Calculated properties

compound & space group & case & functional & remark & thermopower S with 1e+18 carriers/cm³ at 300 K [uV/K] & thermopower S with 1e+19 carriers/cm³ at 300 K [uV/K] & thermopower S with 1e+20 carriers/cm³ at 300 K [uV/K] & thermopower S with 1e+21 carriers/cm³ at 300 K [uV/K] \\
\hline
AlLuO$_3$ & Imma, No. 74 & p-type carriers & r2SCAN + spin-orbit coupling & - & 688 & 490 & 294 & 110 \\
NbIrSi & Pnma & holes & HSE06 + spin-orbit coupling & - & -1 & -1 & 0 & -1 \\
Au$_2$BaF$_{12}$ & P$\bar{4}$m2, No. 115 & p-type carriers & r2SCAN + spin-orbit coupling & The holes are so heavy that they may hop rather than move in bands, which the calculation assumes & 698 & 500 & 307 & 142 \\
fluorite-type Cl$_2$Sr & - & electrons in the conduction band & r2SCAN + spin-orbit coupling & - & -559 & -362 & -177 & -51 \\